Simulation summary

Formula & Symmetry & Method & Result \\
\hline
monoclinic Ti₄GeSi₃ & P2₁/m, monoclinic & DFT (r2SCAN) & interband ε2 at 0.5 eV 73; interband ε2 at 0.75 eV 49; interband ε2 at 1 eV 37; interband ε2 at 1.25 eV 31; interband ε2 at 1.5 eV 24; interband ε2 at 2 eV 18 \\
orthorhombic CoPd₂ & Immm, orthorhombic & DFT (r2SCAN) & interband ε2 at 3 eV 13; interband ε2 at 5 eV 5.2 \\
tetragonal BaRh₄P₂ & P4₂/mnm, tetragonal & DFT (r2SCAN) & interband ε2 at 3 eV 11; interband ε2 at 5 eV 6.7 \\
rhombohedral W₃Mo & R-3m, rhombohedral & DFT (r2SCAN) & interband ε2 at 3 eV 22; interband ε2 at 5 eV 24 \\
CaMg11Rh & C2/m & DFT (r2SCAN) & interband ε2 at 0.5 eV 134; interband ε2 at 0.75 eV 76; interband ε2 at 1 eV 42; interband ε2 at 1.25 eV 27; interband ε2 at 1.5 eV 20; interband ε2 at 2 eV 14 \\
trigonal Au₂ZnGa₂ & P-3m1, trigonal & DFT (r2SCAN) & interband ε2 at 0.5 eV 49; interband ε2 at 0.75 eV 39; interband ε2 at 1 eV 36; interband ε2 at 1.25 eV 33; interband ε2 at 1.5 eV 30; interband ε2 at 2 eV 31 \\
D022 TaAl₃ & - & DFT (r2SCAN) & interband ε2 at 3 eV 34; interband ε2 at 5 eV 13 \\
cubic Ca₁₂Au₆Al & Im-3, cubic & DFT (r2SCAN) & interband ε2 at 0.5 eV 75; interband ε2 at 0.75 eV 53; interband ε2 at 1 eV 39; interband ε2 at 1.25 eV 17; interband ε2 at 1.5 eV 15; interband ε2 at 2 eV 10 \\
B2 VRu & Pm-3m & DFT (r2SCAN) & interband ε2 at 3 eV 35; interband ε2 at 5 eV 12 \\
orthorhombic Ni₂RhZn₃ & Cmmm, orthorhombic & DFT (r2SCAN) & interband ε2 at 0.5 eV 32; interband ε2 at 0.75 eV 36; interband ε2 at 1 eV 36; interband ε2 at 1.25 eV 29; interband ε2 at 1.5 eV 25; interband ε2 at 2 eV 18 \\
rhombohedral Sr₃LaY₃Te₈ & R-3m, rhombohedral & r2SCAN+rVV10 & interband ε2 at 0.5 eV 4.2; interband ε2 at 0.75 eV 0.67; interband ε2 at 1 eV 0.33; interband ε2 at 1.25 eV 0.61; interband ε2 at 1.5 eV 0.48; interband ε2 at 2 eV 0.90 \\
orthorhombic Ti₃Ru₄Sn & Pmmm, orthorhombic & DFT (r2SCAN) & interband ε2 at 0.5 eV 8.0; interband ε2 at 0.75 eV 13; interband ε2 at 1 eV 20; interband ε2 at 1.25 eV 22; interband ε2 at 1.5 eV 30; interband ε2 at 2 eV 33 \\
tetragonal La₅SbSe₄ & I4/mmm, tetragonal & r2SCAN+rVV10 & interband ε2 at 0.5 eV 20; interband ε2 at 0.75 eV 5.3; interband ε2 at 1 eV 3.0; interband ε2 at 1.25 eV 2.3; interband ε2 at 1.5 eV 2.6; interband ε2 at 2 eV 3.6 \\
La2Au3Ga5 & Ibam & DFT (r2SCAN) & interband ε2 at 0.5 eV 71; interband ε2 at 0.75 eV 41; interband ε2 at 1 eV 31; interband ε2 at 1.25 eV 22; interband ε2 at 1.5 eV 18; interband ε2 at 2 eV 18 \\
tetragonal Ta₂Mo & I4/mmm, tetragonal & DFT (r2SCAN) & interband ε2 at 0.5 eV 68; interband ε2 at 0.75 eV 29; interband ε2 at 1 eV 20; interband ε2 at 1.25 eV 31; interband ε2 at 1.5 eV 25; interband ε2 at 2 eV 21 \\
rhombohedral Fe₃GaN & R-3m, rhombohedral & DFT (r2SCAN) & interband ε2 at 3 eV 19; interband ε2 at 5 eV 10 \\
Zr4Rh3Cu & Pmmm & DFT (r2SCAN) & interband ε2 at 3 eV 9.3; interband ε2 at 5 eV 12 \\
cubic PdPt₆Cu & Fm-3m, cubic & DFT (r2SCAN) & interband ε2 at 0.5 eV 120; interband ε2 at 0.75 eV 71; interband ε2 at 1 eV 47; interband ε2 at 1.25 eV 34; interband ε2 at 1.5 eV 29; interband ε2 at 2 eV 21 \\
tetragonal Pd₉GaSb₂ & P4/mmm, tetragonal & DFT (r2SCAN) & interband ε2 at 0.5 eV 32; interband ε2 at 0.75 eV 29; interband ε2 at 1 eV 37; interband ε2 at 1.25 eV 51; interband ε2 at 1.5 eV 45; interband ε2 at 2 eV 34 \\
rhombohedral La₂Zn₁₇ & R-3m, rhombohedral & DFT (r2SCAN) & interband ε2 at 0.5 eV 81; interband ε2 at 0.75 eV 60; interband ε2 at 1 eV 46; interband ε2 at 1.25 eV 40; interband ε2 at 1.5 eV 39; interband ε2 at 2 eV 37 \\
tetragonal CaLaAg₄Si₄ & P4/mmm, tetragonal & DFT (r2SCAN) & interband ε2 at 0.5 eV 46; interband ε2 at 0.75 eV 29; interband ε2 at 1 eV 19; interband ε2 at 1.25 eV 14; interband ε2 at 1.5 eV 15; interband ε2 at 2 eV 14 \\
monoclinic Ag₄TeS & C2/c, monoclinic & DFT (r2SCAN) & interband ε2 at 3 eV 6.6; interband ε2 at 5 eV 8.6 \\
TbZn2 & Imma & DFT (r2SCAN) & interband ε2 at 3 eV 8.2; interband ε2 at 5 eV 8.8 \\
orthorhombic CaPdGa₃ & Cmcm, orthorhombic & DFT (r2SCAN) & interband ε2 at 0.5 eV 47; interband ε2 at 0.75 eV 48; interband ε2 at 1 eV 43; interband ε2 at 1.25 eV 32; interband ε2 at 1.5 eV 26; interband ε2 at 2 eV 23 \\
rhombohedral Ba₂SrZn₉ & R-3m, rhombohedral & DFT (r2SCAN) & interband ε2 at 3 eV 12; interband ε2 at 5 eV 3.6 \\
hexagonal MnRhSn & P6₃/mmc, hexagonal & DFT (r2SCAN) & interband ε2 at 3 eV 10; interband ε2 at 5 eV 8.9 \\
monoclinic MgNiSn₃ & C2/m, monoclinic & DFT (r2SCAN) & interband ε2 at 3 eV 18; interband ε2 at 5 eV 4.9 \\
tetragonal KNi₂S₂ & I4/mmm, tetragonal & DFT (r2SCAN) & interband ε2 at 3 eV 0.71; interband ε2 at 5 eV 6.6 \\
TaFe & Pm-3m & DFT (r2SCAN) & interband ε2 at 3 eV 20; interband ε2 at 5 eV 14 \\
tetragonal Co₄Ga₃Al & P4/mmm, tetragonal & DFT (r2SCAN) & interband ε2 at 3 eV 8.6; interband ε2 at 5 eV 10 \\
cubic Mo₃PtN & Pm-3m, cubic & DFT (r2SCAN) & interband ε2 at 0.5 eV 112; interband ε2 at 0.75 eV 59; interband ε2 at 1 eV 45; interband ε2 at 1.25 eV 36; interband ε2 at 1.5 eV 35; interband ε2 at 2 eV 20 \\
FeSi-type TcSi & - & DFT (r2SCAN) & interband ε2 at 0.5 eV 32; interband ε2 at 0.75 eV 48; interband ε2 at 1 eV 50; interband ε2 at 1.25 eV 16; interband ε2 at 1.5 eV 13; interband ε2 at 2 eV 19 \\